Simulation summary

At the DFT-r2SCAN level, hexagonal Li2O2 (P63/mmc) shows a distance to the convex hull of 0.0 meV per atom, an atomisation energy per atom of 3.74 eV per atom and a density ρ of 2.39 g/cc. In the lab, Li2O2 (P63/mmc) shows a density of 2.31 g/cm³ (hexagonal, 298 K). According to r²SCAN+rVV10, tetragonal Cu2CaF12 (P-4m2, No. 115) has a calculated direct gap Eg^dir of 0.61 eV. According to r²SCAN+SOC, tetragonal ScCeSi (I4/mmm, No. 139) (-1% isotropic strain within the (001) plane) has a calculated band gap Eg of 0.00 eV. According to DFT-r2SCAN, hexagonal GaYO3 (P63cm, No. 185) has a calculated band gap Eg of 3.68 eV. At the DFT-r2SCAN level, tetragonal Al3GaAg12 (P4/mmm, No. 123) shows an unscreened free-carrier plasma energy ħω_p of 7.87 eV, a lowest of the three principal unscreened plasma energies of 7.78 eV, a −ε′/ε″ (633 nm) of 1.8, an opaque-surface solar absorptance α_sol of 18 %, a visible light transmittance of a 10 nm film of 37 % and a hyperbolic bandwidth of 0.00 eV. According to r²SCAN+rVV10, rhombohedral ThY3K4S8 (R-3m, No. 166) has a DOS at the Fermi level (SOC included) of 0.29 per eV per atom. At the r²SCAN + spin-orbit coupling level, holes in C6H4BaN2O5 (P-1) shows a maximum power factor per unit relaxation time (PF/τ) at 300 K of 10 ×10¹⁰ W/(m K² s), a maximum power factor per unit relaxation time (PF/τ) at 600 K of 11 ×10¹⁰ W/(m K² s) and a maximum power factor per unit relaxation time (PF/τ) at 900 K of 11 ×10¹⁰ W/(m K² s). At the DFT-r2SCAN level, orthorhombic Rh2RuCr (Pmm2, No. 25) shows a mean Bader basin volume V_Bader of Cr of 9.9 Å³, a mean Bader basin volume V_Bader of Ru of 14.0 Å³ and a mean Bader basin volume V_Bader of Rh of 15.0 Å³. According to r²SCAN+rVV10, tetragonal SnSiSe4 (P-42c, No. 112) has a calculated lowest direct energy gap with spin–orbit effects of 0.75 eV. At the HSEsol+SOC level, monoclinic ReV2S6 (Cm, No. 8) (+1.5% strain along the [010] axis, no transverse cell relaxation) shows an electronic density of states near the Fermi level (within about 0.2 eV) of 0.299 states/eV per atom. At the r²SCAN+rVV10 level, monoclinic NpTl2RbCl8 (P2/m, No. 10) shows a Vzz at the Rb nucleus of 1.91 ×10²¹ V/m², an asymmetry parameter of the electric field gradient at Rb of 0.62, a Rb NQCC (absolute value) of 6.17 MHz, a highest Rb NQR frequency of 3.28 MHz, a Vzz at the Tl nucleus of -12.3 ×10²¹ V/m² and an asymmetry parameter of the electric field gradient at Tl of 0.78. At the DFT-r2SCAN level, orthorhombic Sn5Rh3Li (Pbcm, No. 57) shows a mean Bader basin volume V_Bader of Li of 3.4 Å³, a mean Bader basin volume V_Bader of Rh of 19.8 Å³ and a mean Bader basin volume V_Bader of Sn of 21.6 Å³.